Simulation summary

[r²SCAN] SiGe(100)–NbRh3 interface: interfacial energy σ = -0.41 J/m^2
[r²SCAN] LaSi on Si(001), with segregated In: interfacial energy σ = 0.51 J/m^2
[r²SCAN] Si(100)–WP2 interface: interfacial energy σ = 1.35 J/m^2
[r²SCAN] ZnO(10-10)–Sm interface: interfacial energy σ = -9.42 J/m^2
[r²SCAN] AlGaN2(000-1)–HfAl3 interface: interfacial energy σ = 1.32 J/m^2
[r²SCAN] GaP(100)–Bi interface: interfacial energy σ = 0.81 J/m^2
[r²SCAN] α-Ga2O3(0001)–In interface: interfacial energy σ = 0.83 J/m^2
[r²SCAN] AlN(0001)–LaNi3 interface: interfacial energy σ = 1.37 J/m^2
[r²SCAN] ZrB2 on AlGaN2(0001): interfacial energy σ = 0.47 J/m^2
[r²SCAN] Ga2AsSb(001)–Ir2P interface: interfacial energy σ = 0.90 J/m^2
[r²SCAN] BeTe(110)–Zr2Cu interface: interfacial energy σ = 0.18 J/m^2
[r²SCAN] NbPt2 on β-Ga2O3(001): interfacial energy σ = 1.66 J/m^2
[r²SCAN] ZnO(0001)–ScNi5 interface: interfacial energy σ = -0.77 J/m^2
[r²SCAN] diamond(100)–Ru2B3 interface: interfacial energy σ = 3.77 J/m^2
[r²SCAN] VSi2 on Si(111): interfacial energy σ = 1.92 J/m^2
[r²SCAN] VGe2 on 4H-SiC(0001): interfacial energy σ = 2.06 J/m^2
[r²SCAN] ZnS(001)–TiGe2 interface: interfacial energy σ = 0.597 J/m^2
[r²SCAN] H-terminated diamond(100)–NiSb interface: interfacial energy σ = 0.79 J/m^2
[r²SCAN] HfIr3 on ZnS(001): interfacial energy σ = 1.12 J/m^2
[r²SCAN] SiGe(100)–ZrIr2 interface: interfacial energy σ = 0.38 J/m^2
[r²SCAN] Ga2AsSb(001)–InP3 interface: interfacial energy σ = 0.83 J/m^2
[r²SCAN] N-terminated diamond(111)–ScIr interface: interfacial energy σ = 3.57 J/m^2
[r²SCAN] InAs(100)–Rh2P interface: interfacial energy σ = 1.15 J/m^2
[r²SCAN] Ge(111)–Pt interface: interfacial energy σ = -2.09 J/m^2
[r²SCAN] Si(100)–Hf2Si interface, with Ga segregation: interfacial energy σ = 1.07 J/m^2
[r²SCAN] 4H-SiC(000-1)–Ta2Co interface: interfacial energy σ = 1.65 J/m^2
[r²SCAN] CdS(10-10)–Sn interface: interfacial energy σ = 0.35 J/m^2
[r²SCAN] Cd2SeTe(001)–WC interface: interfacial energy σ = 2.66 J/m^2
[r²SCAN] 6H-SiC(000-1)–TiSb2 interface: interfacial energy σ = 1.87 J/m^2
[r²SCAN] Sc3Si5 on Si(110), with segregated C: interfacial energy σ = 1.04 J/m^2
[r²SCAN] Ge(111)–Al interface: interfacial energy σ = 0.82 J/m^2
[r²SCAN] Si(111)–C49-TiSi2 interface, with La segregation: interfacial energy σ = 0.99 J/m^2